HSE06 gives SrGa4 (#139) a cell volume V of 214.1 Å³ and a number of atoms in the cell of 10.

r2SCAN predicts that MoCr7 (#166) has a unit cell volume (hexagonal axes) of 640.3 Å³ and a number of atoms in the cell of 48.

r²SCAN-L gives Co2B (I4/mcm) a unit cell volume of 104.4 Å³, a number of formula units Z of 4 and a volume per atom of 8.700 Å³.

r2SCAN predicts that HfCo3Be2 (P6/mmm) has a cell volume (Z = 1) of 67.44 Å³.

MACE-MPA-0 (machine-learned potential) gives Cs2FeH4 (#139) a cell volume V of 345.8 Å³ and a number of formula units Z of 2.

PBEsol gives NaSbN2 (#166) a unit cell volume (hexagonal axes) of 150.9 Å³ and a number of formula units Z of 3.

PBEsol gives In4AsN3 (P-43m) a unit cell volume of 145.7 Å³, a number of atoms in the cell of 8 and a volume per atom of 18.21 Å³.

PBEsol gives Li3NbO4 (lithium orthoniobate) (#62) a cell volume (32 atoms) of 369.8 Å³.

r²SCAN+rVV10 predicts that Rb6Au2OF (R-3m) has a unit cell volume (hexagonal axes, Z = 6) of 1930 Å³ and a volume per atom of 32.17 Å³.

MACE-MPA-0+D3(BJ) (machine-learned potential) predicts that BaIn2O4 (R-3m) has a cell volume (hexagonal axes, 21 atoms) of 365.4 Å³.

PBEsol predicts that PdNiCl6 (#148) (remark: not the ground state) has a volume of the conventional unit cell (hexagonal axes, Z = 3) of 471.2 Å³.

PET-OMat-S (machine-learned potential) predicts that AgY3S3TeSe (P-6) has a volume of the unit cell (9 atoms) of 339.1 Å³.